HfZr₃Au₂ [P4mm]; GGA-PBEsol; minimum optical phonon frequency ω_min at the Γ point (imaginary modes negative) 58.76 cm^-1
AgInS₂ [R-3m], N_S, in the growth that favours it most; r²SCAN with HSE06 band edges; formation energy ΔE_f with the Fermi level at the center of the bandgap 3.58 eV
Mg₂ZnP₂ [P3m1]; r²SCAN; bulk modulus 71 GPa
PuGeOSe2 [P21/m]; r²SCAN; magnitude of the spin contribution to the plutonium magnetic moment in the presence of SOC 3.81 μ_B; net spin moment with SOC 4.18 μB per formula unit
BaGaAlTe₄ [P4/nbm], N_Te; r²SCAN+rVV10 with HSE06 band edges (remark: further charges may be stable); ZPL of the conduction-band-to-defect transition (initial charge state 0) 1.20 eV; relaxation energy E_rel (electron capture, initial charge 0) 0.75 eV; average vibrational quantum for electron capture by a centre of charge 0 25 meV; classical electron capture barrier ΔE_b (initial charge 0) 0.07 eV
Sc6MoAs2 [P-62m]; r²SCAN; G 47.4 GPa; Young's modulus 120 GPa; Poisson's ratio 0.26; density 4.61 g cm⁻³; K 84.0 GPa; A_U 0.40
CuAuGa [I4mm]; r²SCAN; Re ε_r at 633 nm wavelength -18; absorptive part ε_2 of the complex permittivity for 633 nm light 10
Ti4WGe3 [I4/mcm], (101) surface, 11.3 Å film; r²SCAN; DOS within ~0.2 eV of E_F 0.800 states/eV per atom
Sc₈P₃Te₄S [R-3m]; r²SCAN; absorptive part of the interband relative permittivity at 3 eV 7.4; absorptive part of the interband relative permittivity at 5 eV 8.9
MgHgS₂ [P3m1], electrons; HSE06+SOC; thermopower S with 1e+18 carriers/cm³ at 900 K -415 uV/K; thermopower S with 1e+19 carriers/cm³ at 900 K -225 uV/K; thermopower S with 1e+20 carriers/cm³ at 900 K -81 uV/K
HgMnPoO6 [P312]; r²SCAN; ΔE_hull 126 meV per atom; E_coh 3.56 eV atom⁻¹; density 8.01 g cm⁻³; formation energy per atom including spin-orbit coupling -0.932 eV atom⁻¹
Ta₃Al(010) [Cmcm]; r²SCAN; workfunction 4.78 eV
BaCaMnSe₃ [Cmcm]; r²SCAN+rVV10 (remark: has imaginary modes); most negative vibrational frequency of the lattice -17 cm^-1; frequency of the highest phonon mode 265 cm^-1; highest zone-centre LO frequency 265 cm^-1
LaPtCrO₆ [P-31c]; r²SCAN; average Bader volume of La 19.2 Å^3; average Bader volume of Pt 12.2 Å^3; average Bader volume of Cr 6.4 Å^3; average Bader volume of O 13.1 Å^3
BaCa2Au2 [I4/mmm]; r²SCAN; ΔE_f -0.64 eV atom⁻¹
SrAl₂O₄ [P2₁], Feᵢ; r²SCAN; E_bind (single Fe interstitial) -4.42 eV; ΔV on adding one Fe atom 10.9 Å^3; change in the cell's net magnetic moment due to a single iron interstitial 2 μ_B